First-principles data

amorphous Si50Ca39Mg11 oxide was studied in r2SCAN with HSE06's shift (remark: a learned potential made the glass), where its theoretical Tauc gap equals 6.253 eV and its refractive index at 633 nm equals 1.620.
Within r2SCAN with HSE06's shift, melt-quenched amorphous Se0.55Si0.37Ge0.08 (remark: a learned potential made the glass; this method failed a lab check: Tauc gap, between like materials) is found to have a theoretical Tauc gap of 1.872 eV.
melt-quenched amorphous Sb0.55Te0.26Ge0.1Se0.09 was studied in r2SCAN with HSE06's shift (remark: a learned potential made the glass; this method failed a lab check: Tauc gap, between like materials), where its theoretical Tauc gap equals 0.423 eV.
melt-quenched amorphous Se0.83Ge0.12As0.05 was studied in r2SCAN with HSE06's shift (remark: a learned potential made the glass; this method failed a lab check: Tauc gap, between like materials), where its theoretical Tauc gap equals 1.595 eV.
Within r2SCAN with HSE06's shift, melt-quenched amorphous Al0.61Ge0.34B0.05O1.67 (remark: a learned potential made the glass) is found to have a theoretical Tauc gap of 4.780 eV and a refractive index at 633 nm of 1.710.
melt-quenched amorphous Ta0.54Zr0.25Al0.21O2.17 was studied in r2SCAN with HSE06's shift (remark: a learned potential made the glass), where its theoretical Tauc gap equals 4.835 eV and its refractive index at 633 nm equals 2.045.
Within r2SCAN with HSE06's shift, melt-quenched amorphous silicon aluminum oxynitride (Si0.53Al0.47O1.177N0.392) (remark: a learned potential made the glass) is found to have a theoretical Tauc gap of 5.614 eV and a refractive index at 633 nm of 1.701.
melt-quenched amorphous Si0.71Ba0.29O1.71 was studied in r2SCAN with HSE06's shift (remark: a learned potential made the glass), where its theoretical Tauc gap equals 6.213 eV and its refractive index at 633 nm equals 1.600.
Within r2SCAN with HSE06's shift, Al-Ti-Ta-Hf-O glass (cation ratio Al:Ti:Ta:Hf = 50:27:17:6) (remark: a learned potential made the glass) is found to have a theoretical Tauc gap of 4.330 eV and a refractive index at 633 nm of 2.002.
melt-quenched amorphous Ge0.46Se0.27Te0.27 was studied in r2SCAN with HSE06's shift (remark: a learned potential made the glass; this method failed a lab check: Tauc gap, between like materials), where its theoretical Tauc gap equals 0.564 eV.
Within r2SCAN with HSE06's shift, melt-quenched amorphous Mg0.38Al0.31Si0.31O1.47 (remark: a learned potential made the glass) is found to have a theoretical Tauc gap of 5.57 eV and a refractive index at 633 nm of 1.608.
melt-quenched amorphous Hf0.6Ta0.4O2.2 was studied in r2SCAN with HSE06's shift (remark: a learned potential made the glass), where its theoretical Tauc gap equals 4.952 eV and its refractive index at 633 nm equals 2.095.
Within r2SCAN with HSE06's shift, melt-quenched amorphous As0.28Se0.28Ge0.26Te0.18 (remark: a learned potential made the glass; this method failed a lab check: Tauc gap, between like materials) is found to have a theoretical Tauc gap of 0.925 eV.